According to r2SCAN+rVV10 with HSE06 band edges, AlN(0001)A (P63mc)/MoS2(0001) (R3m) has a VBO (film relative to the substrate) of -0.624 eV and a CBO (film relative to the substrate) of 3.61 eV.
According to r2SCAN+rVV10 with HSE06 band edges, Si(110) (Fd-3m)/Sr3V2O8(01-12) (R-3m) has a VBO (film relative to the substrate) of 3.90 eV and a CBO (film relative to the substrate) of -0.217 eV.
At the r2SCAN+rVV10 with HSE06 band edges level, GeS(001) (Pnma)/InNbO4(010) (P2/c) shows a VBO (film relative to the substrate) of 2.96 eV and a CBO (film relative to the substrate) of -0.22 eV.
According to r2SCAN+rVV10 with HSE06 band edges, R-3m NaLuS2(10-14) on P3121 Te(10-10) has a VBO (film relative to the substrate) of -1.30 eV and a CBO (film relative to the substrate) of 1.53 eV.
According to r2SCAN+rVV10 with HSE06 band edges, F-43m NbRuSb(110) on P21/c As2Se3(010) has a VBO (film relative to the substrate) of 0.634 eV and a CBO (film relative to the substrate) of -0.337 eV.
At the r2SCAN+rVV10 with HSE06 band edges level, Ba4Ta2O9(10-10) (P63/m)/Te(10-10) (P3121) shows a VBO (film relative to the substrate) of -1.43 eV and a CBO (film relative to the substrate) of 3.75 eV.
According to r2SCAN+rVV10 with HSE06 band edges, CdTe(110) (F-43m)/ZnS(110) (F-43m) has a VBO (film relative to the substrate) of 1.01 eV and a CBO (film relative to the substrate) of -1.11 eV.
According to r2SCAN+rVV10 with HSE06 band edges, KBiS2(11-20) (R-3m)/CdSe(10-10) (P63mc) has a VBO (film relative to the substrate) of -0.378 eV and a CBO (film relative to the substrate) of -0.143 eV.
According to r2SCAN+rVV10 with HSE06 band edges, BaMg2Bi2(0001) (P-3m1)/BaTiO3(100) (P4mm) has a VBO (film relative to the substrate) of 3.68 eV and a CBO (film relative to the substrate) of 0.967 eV.
According to r2SCAN+rVV10 with HSE06 band edges, TaRuSb(110) (F-43m)/CuInTe2(110) (I-42d) has a VBO (film relative to the substrate) of 0.11 eV and a CBO (film relative to the substrate) of 0.53 eV.
At the r2SCAN+rVV10 with HSE06 band edges level, F-43m BeSe(110) on Cm InGa3N4(010) [wurtzite (11-20)] shows a VBO (film relative to the substrate) of 0.09 eV and a CBO (film relative to the substrate) of 1.24 eV.
According to r2SCAN+rVV10 with dielectric-dependent hybrid r2SCAN band edges, P-4m2 AlInP2(112) [zincblende (110)] on F-43m SiGe(110), fit 2 (remark: not checked against measurements) has a VBO (film relative to the substrate) of -1.06 eV.
According to r2SCAN+rVV10 with HSE06 band edges, Fd-3m Ge(100) on I4mm BaSrTi2O6(110) [perovskite (100)] has a VBO (film relative to the substrate) of 3.22 eV and a CBO (film relative to the substrate) of 0.59 eV.
According to r2SCAN+rVV10 with HSE06 band edges, BiOCl(001) (P4/nmm)/Si(100) (Fd-3m) has a VBO (film relative to the substrate) of -3.50 eV and a CBO (film relative to the substrate) of -1.25 eV.
According to r2SCAN+rVV10 with HSE06 band edges, AgTcO4(112) (I41/a)/InNbO4(010) (P2/c) has a VBO (film relative to the substrate) of 0.31 eV and a CBO (film relative to the substrate) of -2.04 eV.
At the r2SCAN+rVV10 with HSE06 band edges level, CdS(110) (F-43m)/BaSnF6(01-12) (R-3) shows a VBO (film relative to the substrate) of 4.04 eV and a CBO (film relative to the substrate) of -1.60 eV.